Simulation summary

- ordered Ge<sub>0.5</sub>Si<sub>0.5</sub>O<sub>2</sub> (I4<sub>1</sub>md): DFT-PBEsol unit-cell volume 207.4 Å³, number of atoms in the cell 24, volume per atom 8.641 Å³
- BeRu15C64O64 (C2/m): r²SCAN+rVV10 cell volume 4314 Å³, number of atoms in the cell 288
- In4V2O7 (P-3m1): PBE+U volume of the conventional unit cell 241.0 Å³, number of formula units Z 1
- MoVC (I4<sub>1</sub>md): DFT-r2SCAN volume of the conventional unit cell (Z = 4) 141.6 Å³